{"compound": "V3GeN", "space_group": "Cmcm", "system": "at 2.5 GPa", "method": "LDA", "electronic DOS in a window of about ±0.2 eV centered on the Fermi energy [states/eV per atom]": 0.764}
{"compound": "Y3Mn2As2F7", "space_group": "Immm", "method": "r²SCAN+U", "volume per atom [Å³ per atom]": 16}
{"compound": "GaScO3", "space_group": "C2/m", "method": "PBE", "remark": "doubtful", "harmonic mean of the directional hole effective masses [m0]": 1.465}
{"compound": "orthorhombic ordered Na₀.₅Li₀.₅SrAs", "space_group": "Ibam", "method": "r²SCAN", "ρ_calc [g/cm³]": 3.85, "decomposition energy (negative if stable) [meV/atom]": 38, "E_coh per atom [eV/atom]": 3.10}
{"compound": "orthorhombic Li₃Au₂I₅", "space_group": "C222", "method": "r²SCAN+rVV10", "volume per atom [Å³ per atom]": 33}
{"compound": "monoclinic Cd₇In₂Te₁₀", "space_group": "C2", "method": "HSE06+D3", "volume per atom [Å³ per atom]": 34}
{"compound": "orthorhombic Li₂PbO₂", "space_group": "Pmn2₁", "method": "r²SCAN", "volume per atom [Å³ per atom]": 14}
{"compound": "monoclinic K₃Au₂F₉", "space_group": "C2/m", "method": "PBEsol", "net magnetization [μB per atom]": 0.0}
{"compound": "Rb2ThF6", "space_group": "P-62m", "method": "r²SCAN+rVV10", "ρ_calc [g/cm³]": 5.63, "E_coh per atom [eV/atom]": 5.41}
{"compound": "orthorhombic Fe₂VO₄", "space_group": "Imma", "system": "transition: Curie", "method": "r²SCAN+U+rVV10 fit to orders, Monte Carlo", "T_C (energy-mapping method) [K]": 384, "observed": "Fe2VO4 (spinel, Fd-3m): Curie temperature = 440 K"}
{"compound": "rhombohedral BaB₂O₄", "space_group": "R3c", "method": "r²SCAN", "ρ_calc [g/cm³]": 3.83, "decomposition energy (negative if stable) [meV/atom]": -15, "E_coh per atom [eV/atom]": 6.58, "observed": "density = 3.85 g/cm³ (β, calculated from X-ray cell, X-ray diffraction)"}
{"compound": "orthorhombic KNi₂GeP", "space_group": "Pnma", "method": "r²SCAN+rVV10", "ρ_calc [g/cm³]": 4.41, "decomposition energy (negative if stable) [meV/atom]": 53, "E_coh per atom [eV/atom]": 4.06, "density of states at the Fermi level [per eV per atom]": 0.38}
{"compound": "B2 TiRu", "system": "biaxial ε_∥ = -0.5%, (001) plane", "method": "PBEsol", "remark": "without LO-TO splitting", "ω_max(Γ) [cm^-1]": 233}
{"compound": "cubic LiMg₃Pt₂", "space_group": "Pn3̄m", "method": "r²SCAN+rVV10", "E_form [eV/atom]": -0.5}
{"compound": "Cu2(AsO4)Cl", "space_group": "P21/m", "method": "r²SCAN", "remark": "the magnetic order is undecided", "site magnetic moment (max.) [Bohr magnetons]": 0.67, "magnetization [T]": 0.00}
{"compound": "SrPdO3", "space_group": "Pnma", "method": "r²SCAN", "ρ_calc [g/cm³]": 6.50, "E_coh per atom [eV/atom]": 4.47}